DFT results

At the r2SCAN+U+rVV10 level, Mn(PF6)2 (space group P-1, triclinic) (remark: without LO-TO splitting) shows a highest optical phonon frequency at Γ of 938 cm^-1.

According to DFT-r2SCAN, Sc3Rh2Ga4 (space group C2/m, monoclinic) has a single-crystal elastic constant C11 of 180 GPa, a single-crystal elastic constant C12 of 66.9 GPa, a single-crystal elastic constant C13 of 81.1 GPa, a single-crystal elastic constant C22 of 207 GPa, a single-crystal elastic constant C23 of 106 GPa and a single-crystal elastic constant C33 of 161 GPa.

According to DFT-r2SCAN, Ta4WRu (space group P4/mmm, tetragonal) has a density of states within about 0.4 eV of the Fermi energy of 0.519 states/eV per atom.

According to DFT-r2SCAN, VMnPd2 (space group P4/mmm, tetragonal) has a mean atomic volume of 14.5 Å³ per atom.

At the DFT-r2SCAN level, KPb2IrO6 (space group Pnnm, orthorhombic) shows a V_zz(K) of -5.42 ×10²¹ V/m², an EFG asymmetry parameter η at the K site of 0.33, a size of the K NMR quadrupolar coupling C_Q of 7.91 MHz, a highest K NQR frequency of 4.02 MHz and a V_zz(Pb) of -3.21 ×10²¹ V/m².

At the r2SCAN+U level, CuNi2PtO5 (space group C2/m, monoclinic) shows a formation energy of -0.94 eV atom⁻¹.

At the DFT-r2SCAN level, La3Mg7Sn4 (space group C2/m, monoclinic) shows a density of states at the Fermi level with spin-orbit coupling of 0.29 per eV per atom.

At the DFT-r2SCAN level, Zr3Al5 (space group I4/mmm, tetragonal) shows a nearest-neighbour bond length d(Zr–Al) of 2.89 Å.

According to DFT-PBEsol, LiO4Cl (space group P42/nmc) has an ε(0) of 5.5.

According to r2SCAN+U, BaTi11O20 (space group P-1, triclinic) has a magnetization M of 0.00 Bohr magnetons per atom.

According to DFT-r2SCAN, K2AcPuO6 (space group P21/c) has a magnitude of the Pu spin magnetic moment with spin-orbit coupling of 1.10 μ_B.

According to r2SCAN with HSE06 band edges, interstitial O in MgCd3O4 (space group P-43m) has a no. of unpaired e⁻ (charge +1) of 1 and a no. of unpaired e⁻ (charge 0) of 0.00.

According to DFT-r2SCAN, Pd8Si (space group Cmmm, orthorhombic) has a magnetization M of 0.00 Bohr magnetons per atom.

According to r2SCAN+rVV10, PtAgBi6 (space group R-3, rhombohedral) has a number of 5d electrons per platinum atom in filled states of 9.0, a barycentre of the filled part of the Pt 5d band referenced to the Fermi energy of -3.52 eV, a number of 4d electrons per silver atom in filled states of 9.8, a barycentre of the filled part of the Ag 4d band referenced to the Fermi energy of -5.22 eV, a number of 6s electrons per bismuth atom in filled states of 1.9 and a barycentre of the filled part of the Bi 6s band referenced to the Fermi energy of -10.91 eV.

According to DFT-r2SCAN, Zr2AuAl3 (space group R-3m, rhombohedral) has a logarithmic volume derivative of the magnetic moment of 1.81 and a hydrostatic bulk modulus of 134 GPa.

At the DFT-r2SCAN level, La3Ge4 (space group Immm, orthorhombic) shows a Fermi-level DOS projected onto La 5d orbitals (per eV per La atom) of 0.59, a Fermi-level DOS projected onto La 4f orbitals (per eV per La atom) of 0.093, a Fermi-level DOS projected onto Ge 4s orbitals (per eV per Ge atom) of 0.030 and a Fermi-level DOS projected onto Ge 4p orbitals (per eV per Ge atom) of 0.26.